Task: estimate the r2SCAN+rVV10 result for ScSbS3 in P21/m.
Answer: hole eff. mass (13° from a) 0.35 m₀, hole effective mass at 13° from the c* axis 0.81 m₀ and m_h* along b 1.2 m₀

Q: What does r²SCAN give for CaTi3O7 in Pnma?
A: The c-axis hole effective mass is 2.2 m₀, the m_h* along b is 7.7 m₀ and the hole effective mass along the a axis is 22 m₀.

Task: estimate the r2SCAN+rVV10 result for WMo3Te6Se2 in P3m1.
Answer: m* of holes parallel to the (001) plane 0.55 m₀

Q: What does r²SCAN give for HfZrCo2Sb2 in Pm?
A: The m_h* along b is 1.4 m₀, the hole effective mass along the a axis is 1.4 m₀ and the hole effective mass m_h* normal to the (001) plane is 1.5 m₀.